DFT results

r2SCAN meta-GGA predicts that Ba2YCu3O7 (Pmmm) has a percent change of axes for 1 percent of volume (a) of 0.23, a percent change of axes for 1 percent of volume (b) of 0.20 and a percent change of axes for 1 percent of volume (c) of 0.56.

r2SCAN meta-GGA gives Ni₂RhSi₄ (R3̄m, #166) a bulk modulus of 178 GPa.

HSE06 + SOC gives mobile holes (h⁺) in ordered MoSe₁.₅S₀.₅ (P3m1, #156) a Seebeck coefficient at 300 K (doping 1e+18 per cm³) of 474 μV/K, a Seebeck coefficient at 300 K (doping 1e+19 per cm³) of 279 μV/K, a Seebeck coefficient at 300 K (doping 1e+20 per cm³) of 111 μV/K and a Seebeck coefficient at 300 K (doping 1e+21 per cm³) of 33 μV/K.

r2SCAN meta-GGA predicts that the Ti₃Te₄ (213̄1) surface (P6₃/m, #176) has a work function of 4.2 eV.